r²SCAN + spin-orbit coupling run on PbZrO3 (space group Pnma), electrons finished: (S²σ/τ)_max at T = 300 K subject to abs(S) ≥ 100 μV/K = 2.9 ×10¹⁰ W/(m K² s), (S²σ/τ)_max at T = 600 K subject to abs(S) ≥ 100 μV/K = 19 ×10¹⁰ W/(m K² s)
HSE06 + spin-orbit coupling run on KLiO (space group No. 64), negative charge carriers (e⁻) finished: maximum PF/τ at 300 K = 2.9 ×10¹⁰ W/(m K² s), maximum PF/τ at 600 K = 8.0 ×10¹⁰ W/(m K² s), maximum PF/τ at 900 K = 14 ×10¹⁰ W/(m K² s)
r²SCAN + spin-orbit coupling run on AgAl5Se8 (space group No. 111), negative charge carriers (e⁻) finished: (S²σ/τ)_max at T = 300 K subject to abs(S) ≥ 100 μV/K = 5.7 ×10¹⁰ W/(m K² s), (S²σ/τ)_max at T = 600 K subject to abs(S) ≥ 100 μV/K = 24 ×10¹⁰ W/(m K² s)
r²SCAN + spin-orbit coupling run on 3R-Ta2CS2 (space group No. 166), negative charge carriers (e⁻) (remark: The undoped crystal's own electrons and holes change the coefficient by 10 μV/K or more up to 10²¹ per cm³ at 300 K, up to 10²¹ at 600 K and up to 10²¹ at 900 K, and the second set's often at heavier doping and lower temperature too. Those values hang on the overlap, and on giving electrons and holes the same relaxation time. r2SCAN can close a real gap) finished: maximum PF/τ at 300 K = 4.5 ×10¹⁰ W/(m K² s), maximum PF/τ at 600 K = 12 ×10¹⁰ W/(m K² s), maximum PF/τ at 900 K = 17 ×10¹⁰ W/(m K² s)